We ran r2SCAN meta-GGA on the (0001) Hf3Hg2N2 surface (space group R-3m, #166) (remark: on (0001), next to Hg) and found that its DFT-r2SCAN reaction barrier for H2 dissociation starting from the free molecule and clean surface is 1.23 eV, its ETS(H2 dissociation, r²SCAN) is 1.23 eV and its E_ads(dissociated H2, adjacent fragments, r2SCAN) is 0.64 eV.